DFT results

| Formula | Space group | System | Theory | Remark | Result |
|---|---|---|---|---|---|
| ordered Cd₀.₇₅Zn₀.₂₅O | Pmn2₁ | O self-interstitial | r²SCAN with HSE06 band edges | - | number of unpaired spins in charge state +1 1; number of unpaired spins in charge state 0 0.00 |
| Cu₂ScGaO₄ | P-3m1 | vacancy on the Sc sublattice | r²SCAN with HSE06 band edges | further charges may be stable | number of unpaired spins in charge state -2 1; number of unpaired spins in charge state -3 0.00 |
| diamond cubic silicon | - | vacancy | r²SCAN with HSE06 band edges | In silicon so small a cell misses the pairing of the vacancy's bonds, so +1 comes out stable, which it isn't, and in r2SCAN the levels were 0.4 eV off | number of unpaired spins in charge state +1 1; number of unpaired spins in charge state 0 0.00; number of unpaired spins in charge state -1 1 |
| BaZrF6 | Cmme | interstitial Ba | r²SCAN with HSE06 band edges | further charges may be stable | number of unpaired spins in charge state +2 0.00; number of unpaired spins in charge state +1 1 |
| Y₆SeO₁₂ | R-3 | S replacing O, 18f site at (0.04, 0.18, 0.89) | r²SCAN with HSE06 band edges | further charges may be stable | number of unpaired spins in charge state +3 1; number of unpaired spins in charge state +2 0.00; number of unpaired spins in charge state 0 0.00 |
| YWB₄ | Pbam | vacancy on the Y sublattice | r²SCAN with HSE06 band edges | further charges may be stable | number of unpaired spins in charge state -2 1 |
| SrSnS₃ | Pnma | Sr-on-Sn antisite defect | r²SCAN with HSE06 band edges | - | number of unpaired spins in charge state -1 1; number of unpaired spins in charge state -2 0.00 |
| BaSr₂As₂ | P-3m1 | As self-interstitial | r²SCAN+rVV10 with HSE06 band edges | - | number of unpaired spins in charge state +2 1; number of unpaired spins in charge state +1 0.00; number of unpaired spins in charge state 0 1; number of unpaired spins in charge state -1 0.00; number of unpaired spins in charge state -2 1; number of unpaired spins in charge state -3 0.00 |
| K₂Ca₆Si₄O₁₅ | P2/c | Al replacing Si, Wyckoff site 4g, x = 0.22, y = 0.21, z = 0.24 | r²SCAN with HSE06 band edges | - | number of unpaired spins in charge state 0 1; number of unpaired spins in charge state -1 0.00 |
| Bi₆MgO₈(SO₄)₂ | C2 | Sn replacing Bi, 4c position, (x, y, z) = (0.15, 0.51, 0.65) | r²SCAN with HSE06 band edges | - | number of unpaired spins in charge state +1 0.00; number of unpaired spins in charge state 0 1; number of unpaired spins in charge state -1 0.00 |
| β-digallium triselenide | Cc | Br replacing Se, crystallographic site 4a located at 0.13, 0.41, 0.36 | r²SCAN with HSE06 band edges | - | number of unpaired spins in charge state +1 0.00; number of unpaired spins in charge state 0 1; number of unpaired spins in charge state -1 0.00 |
| Y5ScN6 | C2/m | N vacancy, site 8j at 0.24 0.34 0.75 | r²SCAN with HSE06 band edges | further charges may be stable; Its formation energy is below zero at every Fermi level, so either the crystal takes up this defect in bulk, or a competing phase that would limit it isn't listed | number of unpaired spins in charge state +3 0.00; number of unpaired spins in charge state +2 1 |
| beta-caesium sulphate | - | N replacing O, 4c position, (x, y, z) = (0.2, 0.25, 0.45) | r²SCAN with HSE06 band edges | - | number of unpaired spins in charge state +1 2; number of unpaired spins in charge state 0 1; number of unpaired spins in charge state -1 0.00 |
| MgSnO3 | R3c | V on Sn's site | r²SCAN with HSE06 band edges | - | number of unpaired spins in charge state +1 0.00; number of unpaired spins in charge state 0 1; number of unpaired spins in charge state -1 2 |